DFT results

At the PET-OMat-S (machine-learned potential) level, MgPd5Sn in P4/mmm, #123 shows a mean atomic volume of 17.4 A^3/atom.
According to DFT-r2SCAN, Sn9Si7 in P3m1, #156 ((0001) plane strained biaxially by -0.75%) has a mean atomic volume of 27.8 A^3/atom.